Computed values

Crystal	Space group	Case	Theory	Remark	Result	lab value
cubic C(100)/hexagonal GaN(112̄0)	-	-	r²SCAN+rVV10	-	shortest nearest-neighbour distance across the interface 1.28 Å	-
BaCa2LaAu	P4/mmm	-	r²SCAN	-	daylight transmittance of a 10 nm film 41 %; width of the hyperbolic region 0.00 eV; mean ε2 over 800–2500 nm (interband only, no Drude term) 28	-
InGaNAs	#8	phosphorus at the nitrogen position (P_N) (next to 1 Ga and 3 In), 1 in every 8 substituted	PBEsol	-	substitutional energy -0.3 eV	-
Ni₂PdSn₄	#166	-	r²SCAN	-	first-neighbor distance r(Ni–Sn) 2.57 Å; first-neighbor distance r(Ni–Pd) 2.65 Å	-
Ag₂HgSnTeSe₃	#8	valence-band holes	r²SCAN + spin-orbit coupling	The undoped crystal's own electrons and holes change the coefficient by 10 μV/K or more up to 10¹⁹ per cm³ at 300 K, up to 10²⁰ at 600 K and up to 10²⁰ at 900 K, and the second set's often at heavier doping and lower temperature too. Those values, of which some even have their sign reversed, hang on the gap, and on giving electrons and holes the same relaxation time. r2SCAN can close a real gap. HSE06 gives these bands a gap of 0.23 eV	absolute Seebeck coefficient S(T = 300 K) at doping level N = 1e+18 cm⁻³ -4 uV/K; absolute Seebeck coefficient S(T = 300 K) at doping level N = 1e+19 cm⁻³ 162 uV/K; absolute Seebeck coefficient S(T = 300 K) at doping level N = 1e+20 cm⁻³ 108 uV/K; absolute Seebeck coefficient S(T = 300 K) at doping level N = 1e+21 cm⁻³ 55 uV/K	-
Li3HoSb2	P-3m1	Fe on Li's site, site 2d at 1/3 2/3 0.15	r²SCAN with HSE06 band edges	further charges may be stable	N_unpaired (q = 0) 3	-
C15H10Cl2N4O2	P-1	-	HSE06	-	calculated minimum direct energy gap 3.59 eV; calculated band gap including spin-orbit coupling 3.59 eV	-
CaMn₂O₄	#57	T = 300 K	r²SCAN+U	-	phonon frequency at 50% of cumulative κ_lat (grain size 100 nm) 116 1/cm; phonon frequency at 90% of cumulative κ_lat (grain size 100 nm) 456 1/cm	-
BeAg2SnTe4	I-42m	(100) surface, 12.1 Å film	PET-MAD-S 1.6 (machine-learned potential)	-	surface energy 0.5 J/m²	-
MgZnSe₂	#156	-	r²SCAN+rVV10 and r²SCAN	-	position of the strongest Raman peak 54 1/cm; percentage of the total Raman spectral area in the strongest line 57; scattering efficiency of the strongest Raman-active phonon 60 ×10⁻⁹ per cm per sr; total Raman scattering efficiency 100 ×10⁻⁹ per cm per sr; average electronic permittivity εel 5.24	-
CrMnRh₂	#65	-	r²SCAN	-	largest on-site spin moment (sphere-integrated) 3.63 μ_B	-
LaAu2Al	Pnma	-	r²SCAN	-	N(EF) 0.61 per eV per atom	-
AlN(0001)A/hexagonal MoS₂(0001) heterojunction	-	-	r²SCAN+rVV10 with HSE06 band edges	-	valence band offset ΔEv (positive if lower in MoS₂) -0.550 eV; conduction band offset ΔEc (positive if lower in MoS₂) 3.65 eV	-
Na2LiAs	P63/mmc	-	r²SCAN	-	average QTAIM atomic volume of Na 10.7 Å3; average QTAIM atomic volume of Li 4.4 Å3; average QTAIM atomic volume of As 60.1 Å3	-
Cu₃Te	#221	-	HSE06	-	volume 15 Å^3/atom	-
Mg₂TiIr₂	#65	-	r²SCAN	-	titanium 3d occupation number per atom 2.8; centroid of the occupied Ti 3d PDOS (EF = 0) -3.16 eV; iridium 5d occupation number per atom 8.3; centroid of the occupied Ir 5d PDOS (EF = 0) -3.12 eV	-
MgTi₃N₄	#65	-	r²SCAN	-	average interband ε2 from 800 to 2500 nm 5.5; average 700–1350 nm optical absorption per particle volume for a small spherical nanoparticle in water 20.4 μm² per μm³; average 400–700 nm optical absorption per particle volume for a small spherical nanoparticle in water 16.3 μm² per μm³	-
MgCdTe₂	#122	-	HSE06	-	calculated E_gap 2.5 eV	-
Ca₇LaN₃	#156	-	r²SCAN+rVV10	-	first-neighbor distance r(La–N) 2.42 Å; first-neighbor distance r(Ca–N) 2.45 Å	-
Sc3ZrIr4	R-3m	-	r²SCAN	-	average QTAIM atomic volume of Sc 9.6 Å3; average QTAIM atomic volume of Zr 12.1 Å3; average QTAIM atomic volume of Ir 23.8 Å3	-
In2Ga3N5	Imm2	-	PET-MAD-S 1.6 (machine-learned potential)	-	min. optical phonon freq. at Γ (imag. as negative) 91.52 1/cm	-
Pt₂B	#194	lithium at the platinum position (Li_Pt), dopant: Li, 25%	r²SCAN	-	average DOS within approximately ±0.4 eV of the Fermi level 0.373 states/eV per atom	-
Cs₂HfS₃	#63	-	HSE06	-	magnetization M 0.0 μ_B/atom	-
Fe2Al4Si5O18	Cccm	-	r²SCAN+U shifted to the HSE06 gap	-	n (E ∥ a, λ = 589 nm) 1.56; index of refraction for b-polarized light (589 nm) 1.57; real part of the refractive index for E ∥ c at 589 nm 1.55	refractive index 1.57 (sekaninaite, orthorhombic, at 589 nm)
MnAl	#51	(100)-oriented surface, 21.3 Å thick	PBEsol	-	workfunction 4.7 eV	-
RhNi₂Cu₂Al₅	#99	-1% biaxial strain parallel to (001)	AM05	-	average DOS within approximately ±0.2 eV of the Fermi level 0.338 states/eV per atom	-
Bi₂O₂(SO₄)	#15	nitrogen at the oxygen position (N_O), 8f lattice site located at 0.09, 0.36, 0.78	HSE06	-	(+1/0) defect level above the top of the valence band 0.31 eV; (+1/0) defect level below the bottom of the conduction band 3.72 eV; (0/-1) defect level above the top of the valence band 0.83 eV; (0/-1) defect level below the bottom of the conduction band 3.20 eV	-
NaAgZnSiTe₄	#82	-	r²SCAN	-	maximum zone-centre phonon frequency ω_max of the modelled cell 347.5 1/cm	-
RbNaI₂	#166	-	r²SCAN+rVV10	-	electron band mass 0.32 m₀	-
ZnInGaTe₂Se₂	#5	-	r²SCAN	signs depend on the cell's orientation	d16 (SHG) -72.7 pm/V; d23 (SHG) 47.0 pm/V; d22 (SHG) -8.24 pm/V; d14 (SHG) -2.74 pm/V	-
Cu₂WO₅	#12	-	HSE06	-	ΔEf -1.4 eV atom⁻¹	-
Pb₂UO₂(PO₄)₂	#2	T = 300 K	r²SCAN	-	phonon frequency below which 50% of the heat is carried 33 1/cm; phonon frequency below which 90% of the heat is carried 265 1/cm	-